Formula	Symmetry	System	Theory	Electron effective mass m* [m_0]
ZrTi₂Pt₃Si₃	P3m1, trigonal	ε_biax = +2% in the (0001) plane, all other strains zero	HLE16	0.49
KTlCu₂Br₃Cl	P1, triclinic	-	GGA-PBEsol	2.75
Rb₄Ac₃BiS₈	R-3m, rhombohedral	-	r2SCAN+rVV10	0.63
Hg₃Zn₄Te₇	I-4m2, tetragonal	-	r²SCAN	0.05